DFT-r2SCAN gives Ca2NF (No. 166) a volume of the conventional unit cell (hexagonal axes, Z = 3) of 183.5 Å³.

AM05 gives Y2TeH4 (No. 166) a unit cell volume (hexagonal axes, 21 atoms) of 279.4 Å³.

DFT-PBEsol predicts that SrAuAs (P-6m2) has a unit-cell volume of 72.97 Å³ and a number of formula units Z of 1.

DFT-PBEsol predicts that CsYBiH (No. 156) has a cell volume V (4 atoms) of 147.6 Å³.

PET-MAD-S 1.6+D3(BJ) (machine-learned potential) gives epsilon-InSe (No. 187) a unit cell volume (8 atoms) of 234.0 Å³.

r2SCAN+U predicts that PbTiO3 (No. 227) has a unit-cell volume (80 atoms) of 1080 Å³.

PET-MAD-S 1.6 (machine-learned potential) gives La4Te2Se2HF3 (No. 8) a cell volume (Z = 2) of 541.6 Å³ and a volume per atom of 22.57 Å³.

DFT-r2SCAN predicts that Ba3Sc2O7 (No. 139) has a cell volume V (24 atoms) of 377.2 Å³.

DFT-r2SCAN gives CoSn2 (No. 140) a cell volume of 216.2 Å³ and a number of formula units Z of 4.

MACE-MPA-0 (machine-learned potential) predicts that orthorhombic tridymite (SiO2) (No. 20) has a conventional cell volume (24 atoms) of 379.3 Å³.

DFT-r2SCAN predicts that Ru3Ir (Pmm2) has a conventional cell volume (4 atoms) of 54.89 Å³.

PET-OMat-S (machine-learned potential) gives ReFePt (No. 156) (remark: not the ground state) a unit cell volume (Z = 1) of 42.42 Å³.

DFT-HSE06 predicts that beta-K2SO4-type Rb2MoO4 has a unit cell volume (28 atoms) of 604.8 Å³.

PET-OMat-S (machine-learned potential) predicts that Mn6FeNi7 (No. 123) has a cell volume (14 atoms) of 171.1 Å³ and a volume per atom of 12.22 Å³.

PET-MAD-S 1.6 (machine-learned potential) gives HgZnF4 (No. 65) a unit cell volume of 168.5 Å³, a number of formula units Z of 2 and a volume per atom of 14.04 Å³.

DFT-r2SCAN gives NaOH (No. 44) a unit cell volume (Z = 2) of 58.62 Å³.

DFT-PBEsol gives NiCu3 (I4/mmm) a conventional cell volume (Z = 2) of 88.18 Å³.

DFT-r2SCAN predicts that Cu3AlTe4 (No. 121) has a volume of the unit cell (16 atoms) of 418.5 Å³.

DFT-PBEsol predicts that TlAsS2 (No. 166) has a conventional cell volume (hexagonal axes, Z = 3) of 263.3 Å³ and a volume per atom of 21.94 Å³.

DFT-r2SCAN gives Ba2Pt9B6 (No. 191) a unit cell volume of 267.9 Å³ and a number of atoms in the cell of 17.

PET-OMat-S (machine-learned potential) gives RuCoPtNi (No. 47) a unit cell volume (4 atoms) of 51.48 Å³ and a volume per atom of 12.87 Å³.

DFT-r2SCAN predicts that Li3Cu2SbO6 (No. 70) has a unit cell volume of 923.5 Å³, a number of atoms in the cell of 96 and a volume per atom of 9.620 Å³.

DFT (LDA) predicts that WMoS4 (No. 187) has a conventional cell volume of 101.9 Å³, a number of formula units Z of 1 and a volume per atom of 16.99 Å³.

DFT-r2SCAN gives WMo3VC5 (No. 38) a cell volume V (Z = 2) of 203.6 Å³.